First-principles data

- hexagonal zirconium tungsten sulfide ZrWS4 [P-6m2]: rev-vdW-DF2 cell volume V 120.1 Å³, number of formula units Z 1
- orthorhombic thallium silver cadmium sulfide TlAgCd2S4 [P2221]: r²SCAN+rVV10 volume of the conventional unit cell 402.2 Å³, number of atoms in the cell 16
- Ga2AlAs2Sb [Imm2]: DFT (PBE) conventional cell volume 309.5 Å³, number of atoms in the cell 12, volume per atom 25.79 Å³
- HgZnSeTe [P3m1]: SOGGA conventional cell volume 224.7 Å³, number of formula units Z 2
- CaGa2N2 [P63/mmc]: r2SCAN meta-GGA cell volume (10 atoms) 131.9 Å³
- orthorhombic intermetallic AuCdGa2 [Cmcm]: PET-OMat-S (machine-learned potential) unit-cell volume (Z = 4) 322.8 Å³, volume per atom 20.17 Å³
- trigonal palladium indium telluride PdIn2Te3 [P-3m1]: r2SCAN meta-GGA cell volume (Z = 1) 161.1 Å³, volume per atom 26.85 Å³
- trigonal cesium rubidium yttrium fluoride CsRb2YF6 [P-31c]: r2SCAN meta-GGA cell volume 494.0 Å³, number of atoms in the cell 20
- SiGe [Cm]: SevenNet-l3i5 (machine-learned potential) cell volume V 439.3 Å³, number of atoms in the cell 20, volume per atom 21.96 Å³
- MnV2O6 [C2]: r²SCAN+U cell volume 313.6 Å³, number of formula units Z 2
- hexagonal zirconium molybdenum phosphide ZrMoP [P-62m]: SevenNet-0 (machine-learned potential) unit-cell volume 145.5 Å³, number of atoms in the cell 9, volume per atom 16.17 Å³
- tetragonal intermetallic Li5Pd4Pt [P4/m]: r2SCAN meta-GGA unit-cell volume 128.6 Å³, number of formula units Z 1, volume per atom 12.86 Å³
- cubic intermetallic Sr4Zn [Pm-3m]: MS2 volume of the conventional unit cell 247.6 Å³, number of formula units Z 1
- monoclinic lead silicide PbSi5 [C2/m]: DFT (PBEsol) unit cell volume 544.9 Å³, number of atoms in the cell 24
- trigonal thallium lead silicide Tl5PbSi3 [P-3m1]: r2SCAN meta-GGA unit cell volume (72 atoms) 1992 Å³
- hexagonal titanium germanide TiGe [P63/mmc]: TM unit cell volume 70.14 Å³, number of formula units Z 2
- monoclinic sodium gallium phosphide NaGaP [C2/m]: r2SCAN meta-GGA unit cell volume 256.1 Å³, number of formula units Z 4, volume per atom 21.34 Å³
- orthorhombic beryllium zinc selenide BeZnSe2 [Pmn21]: HSE06 hybrid DFT unit-cell volume 159.3 Å³, number of formula units Z 2
- tetragonal rubidium copper titanium sulfide Rb2Cu2TiS4 [P42/mcm]: DFT-LDA volume of the unit cell 380.3 Å³, number of atoms in the cell 18
- monoclinic zinc cadmium selenide ZnCdSe4 [P21/c]: r2SCAN meta-GGA volume of the conventional unit cell (12 atoms) 273.3 Å³, volume per atom 22.78 Å³
- monoclinic niobium tungsten selenide NbWSe4 [C2/m]: rev-vdW-DF2 conventional cell volume 508.8 Å³, number of formula units Z 4, volume per atom 21.20 Å³
- hexagonal titanium nickel antimonide Ti6NiSb6 [P-62m]: r2SCAN meta-GGA volume of the conventional unit cell 268.6 Å³, number of formula units Z 1, volume per atom 20.66 Å³
- 4H-Ag [P63/mmc]: PET-MAD-S 1.6 (machine-learned potential) volume of the conventional unit cell (4 atoms) 69.84 Å³
- trigonal GeSi5C6 [P31m]: r²SCAN+rVV10 unit cell volume (12 atoms) 126.6 Å³, volume per atom 10.55 Å³
- Rb2Pb2O3 [I213]: r²SCAN+rVV10 unit cell volume (28 atoms) 648.8 Å³
- tetragonal mercury cadmium zinc telluride Hg2CdZnTe4 [I-42m]: r²SCAN+rVV10 unit cell volume (16 atoms) 526.1 Å³, volume per atom 32.88 Å³
- triclinic Cu11Hg6BeAlSn5Te24 [P1]: HSE06 hybrid DFT cell volume (Z = 1) 1448 Å³, volume per atom 30.17 Å³
- CdSO4 [Cmcm]: DFT (PBEsol) unit cell volume (24 atoms) 292.4 Å³
- tetragonal MgBe4TeSe4 [I-4]: r²SCAN+rVV10 cell volume V 394.0 Å³, number of atoms in the cell 20
- orthorhombic LiCN [Pnma]: r2SCAN meta-GGA cell volume V 211.0 Å³, number of atoms in the cell 12
- orthorhombic intermetallic Rh3PtAl4 [Pmmm]: DFT (PBEsol) unit cell volume 107.5 Å³, number of formula units Z 1
- orthorhombic magnesium molybdenum oxide MgMo2O5 [Cmcm]: r²SCAN+U unit cell volume 402.6 Å³, number of formula units Z 4